Mg$_{3}$RhAg$_{2}$ (space group P4/mmm)
functional: r²SCAN
L* (CIELAB colour): 87
a*: 1
CIE 1976 b* coordinate: 9
C* value in CIELAB color space: 9

La$_{2}$Ir$_{3}$Pd$_{2}$B$_{4}$ (space group Fmmm)
functional: r²SCAN
L* (CIELAB colour): 72
a*: 1
CIE 1976 b* coordinate: 7
C* value in CIELAB color space: 7

alpha-yttrium trialuminide
functional: r²SCAN
L* (CIELAB colour): 81
a*: -1
CIE 1976 b* coordinate: -3
C* value in CIELAB color space: 3

AlB2-type CaSi2 (space group P6/mmm)
functional: r²SCAN
L* (CIELAB colour): 79
a*: 5
CIE 1976 b* coordinate: 35
C* value in CIELAB color space: 36